First-principles data

crystal  symmetry  case  theory  result
LaCuOTe (lanthanum copper oxytelluride)  P4/nmm  neutral vacancy on the oxygen sublattice, O-rich  r²SCAN  unrelaxed formation energy 6.77 eV; change of net moment 0.0 μB
monticellite (calcium magnesium orthosilicate)  -  neutral vacancy on the oxygen sublattice, site 4c at 0.42 0.25 0.25, O-rich  r²SCAN  unrelaxed formation energy 6.54 eV; change of net moment 0.0 μB
LiZn(CO₃)(OH)  Pmn2₁  neutral vacancy on the hydrogen sublattice, H-rich  r²SCAN  unrelaxed formation energy 3.18 eV; change of net moment 1 μB
Cu₂O (copper(I) oxide)  Pn3̄m  neutral vacancy on the copper sublattice, Cu-rich  r²SCAN  unrelaxed formation energy 0.66 eV
Sc₅Bi₃  Pnma  neutral vacancy on the scandium sublattice, site 4c at 0.23 0.25 0.32, Sc-rich  r²SCAN  unrelaxed formation energy 1.11 eV; change of net moment 0.0 μB
NdNi₂Al₃  P6/mmm  neutral vacancy on the neodymium sublattice, Nd-rich  r²SCAN  unrelaxed formation energy 4.91 eV; change of net moment without 4f moments 0.0 μB
SrPdP  P6₃/mmc  neutral vacancy on the strontium sublattice, Sr-rich  r²SCAN  unrelaxed formation energy 4.69 eV; change of net moment 0.0 μB
Cu₃Ga₃Te₄Se₂  C2  neutral vacancy on the selenium sublattice, site 2a at 0 0.25 0, Se-rich  r²SCAN+rVV10  unrelaxed formation energy 3.94 eV; change of net moment 0.0 μB
BaSe2O5  P21/c  neutral Ba vacancy, Ba-rich  r²SCAN  unrelaxed formation energy 12.04 eV; change of net moment 2 μB
Ba₂BiFeSe₅  Pnma  neutral vacancy on the selenium sublattice, site 8d at 0.06 0.54 0.69, Se-rich  r²SCAN+rVV10  unrelaxed formation energy 2.53 eV; change of net moment 2 μB
stannite-type CZGS  -  neutral vacancy on the copper sublattice, Cu-rich  r²SCAN  unrelaxed formation energy 0.74 eV
NiCo₂S₄ (nickel cobalt sulfide)  Fd3̄m  neutral vacancy on the cobalt sublattice, Co-rich  r²SCAN  unrelaxed formation energy 3.14 eV
Ni₃(O₂)₄  R3̄  neutral vacancy on the oxygen sublattice, site 6c at 0 0 0.09, O-rich  r²SCAN+U  unrelaxed formation energy 1.63 eV; change of net moment 0.0 μB
CaB₂C₂  I4/mcm  neutral vacancy on the carbon sublattice, C-rich  r²SCAN  unrelaxed formation energy 3.79 eV; change of net moment 0.0 μB
NiBi₃  Pnma  neutral vacancy on the bismuth sublattice, site 4c at 0.38 0.25 0.08, Bi-rich  r²SCAN+rVV10  unrelaxed formation energy 0.63 eV; change of net moment 0.0 μB
SrBi3  Pm-3m  neutral Bi vacancy, Bi-rich  r²SCAN+rVV10  unrelaxed formation energy 0.67 eV
YNiAl₄Ge₂  R3̄m  neutral vacancy on the yttrium sublattice, Y-rich  r²SCAN  unrelaxed formation energy 4.27 eV; change of net moment 0.0 μB
CuGaTeSe  Cc  neutral vacancy on the copper sublattice, Cu-rich  r²SCAN+rVV10  unrelaxed formation energy 0.33 eV
Ba₂HfO₄  I4/mmm  neutral vacancy on the barium sublattice, Ba-rich  r²SCAN  unrelaxed formation energy 9.91 eV
TiO(SO4)  C2/c  neutral S vacancy, S-rich  r²SCAN  unrelaxed formation energy 14.46 eV; change of net moment 2 μB
beta-tungsten diphosphide  -  neutral vacancy on the phosphorus sublattice, site 4a at 0 0.43 0.88, P-rich  r²SCAN  unrelaxed formation energy 3.74 eV; change of net moment 0.0 μB